DFT results

Formula & Symmetry & System & Theory & Result \\
\hline
orthorhombic Ag1 Pt1 Sr2 & #38 & - & r²SCAN & Ag-site Vzz 7.75 ×10²¹ V/m²; EFG asymmetry parameter η at the Ag site 0.78 \\
Ba2BN2F & Pnma & holes & HSE06+SOC & Seebeck coefficient α for a doping density of 1e+18/cm³ at 600 K 710 μV K⁻¹; Seebeck coefficient α for a doping density of 1e+19/cm³ at 600 K 512 μV K⁻¹; Seebeck coefficient α for a doping density of 1e+20/cm³ at 600 K 318 μV K⁻¹; Seebeck coefficient α for a doping density of 1e+21/cm³ at 600 K 145 μV K⁻¹ \\
CsW2O6 & I41/amd & - & HSE06 & calculated Eg (one spin channel) 4.26 eV \\
monoclinic Li2 Mn3 O8 Rh1 & #12 & - & r2SCAN+U & electron occupation of the 3d subshell per manganese atom 4.8; centroid of the occupied Mn 3d PDOS (E_VBM = 0) -5.09 eV; electron occupation of the 4d subshell per rhodium atom 7.3; centroid of the occupied Rh 4d PDOS (E_VBM = 0) -2.80 eV; electron occupation of the 2p subshell per oxygen atom 5.0; centroid of the occupied O 2p PDOS (E_VBM = 0) -4.55 eV \\
Mn3Al5 & Cmmm & +1.5% biaxial strain in the (001) plane & PBEsol & electronic DOS in a window of about ±0.4 eV centered on the Fermi energy 0.551 states/eV per atom; max. atomic spin moment ms 2.350 μ_B; strain energy per atom 3.461 meV/atom; average in-plane normal stress (+ tensile, − compressive) 2.826 GPa \\
monoclinic Ag3 Au2 Sn1 & #5 & - & MACE-MPA-0 (machine-learned potential) & compression modulus 80 GPa \\
Sc2GaTiO6 & Ibca & - & r2SCAN+U & density ρ 4.51 g/cc; decomposition energy (negative if stable) 59 meV/atom \\
orthorhombic La3 Ni1 Pt2 Sn2 Zn1 & #38 & - & r²SCAN & spectral position of the reflectivity minimum 400 nm; R at the reflectance dip 44 % \\